Calculated properties

| crystal | symmetry | method | remark | result | experiment |
|---|---|---|---|---|---|
| tetragonal Co₂PuB₂ | I4/mmm, no. 139 | DFT-PBEsol | - | largest atomic moment 4.45 μB; magnetisation 0.98 T; size of the spin polarisation at Fermi level 79 %; lead of parallel spins over the best other order 39 meV per magnetic atom | - |
| NiAl(110) on top of rock salt-structured VN(001) | - | r2SCAN+rVV10 | - | work of separation 1.86 J/m²; work of adhesion (at most twice the metal's surface energy) 1.86 J/m²; contact angle 94 degrees; spacing 2.23 Å | - |
| SnS on arsenene | - | r2SCAN+rVV10 | - | binding energy 17.67 meV/Å²; spacing 3.374 Å; interface dipole -0.057 eV | - |
| orthorhombic YSiHBrF₃ | Cmcm, no. 63 | hybrid DFT (HSE06) | - | calculated band gap 3.5 eV | - |
| Ni(111) on ZrO2(001) (baddeleyite structure) | - | r2SCAN+rVV10 | this method failed a lab check: a work of adhesion's change between two substrates | work of separation 1.64 J/m²; work of adhesion (at most twice the metal's surface energy) 1.64 J/m²; contact angle 110 degrees | Ni on ZrO2: work of adhesion 0.9 J/m² (liquid metal) |
| cubic Pt₆Ti₂B | Fm3̄m, no. 225 | DFT (r2SCAN) | - | lattice constant a 8.097 Å; density 15.98 g/cm³; mean distance to the nearest neighbour 2.265 Å | - |
| monoclinic CaTlGeCl₅ | C2/c, no. 15 | r2SCAN+rVV10 | - | volume 30 Å³/atom | - |
| tetragonal ZnMn₇N₂ | P4/mmm, no. 123 | DFT (r2SCAN) | - | field gradient Vzz (Zn) 0.33 ×10²¹ V/m²; field gradient's asymmetry (Zn) 0.00; quadrupole coupling size (Zn) 0.962 MHz; highest NQR line (Zn) 0.289 MHz; field gradient Vzz (N) -1.09 ×10²¹ V/m²; field gradient's asymmetry (N) 0.00 | - |